| Crystal | Space group | Method | Result |
|---|---|---|---|
| BrClNp2O2 | P4mm, No. 99 | DFT (r2SCAN) | sizes of spin moments (with spin-orbit coupling, Np) 3.23 μB; net spin moment (with spin-orbit coupling) 7.76 μB per formula unit |
| CeNi2Sn2 | I4/mmm, No. 139 | DFT (r2SCAN) | sizes of spin moments (with spin-orbit coupling, Ce) 0.99 μB |
| Tl3Mn2CrSe6 | C2/m | DFT (r2SCAN) | sizes of spin moments (with spin-orbit coupling, Mn) 4.07 μB; sizes of spin moments (with spin-orbit coupling, Cr) 3.03 μB; net spin moment (with spin-orbit coupling) 11.18 μB per formula unit |
| Ca2FeO6Sb | P21/m, No. 11 | r²SCAN+U | sizes of spin moments (with spin-orbit coupling, Fe) 3.96 μB |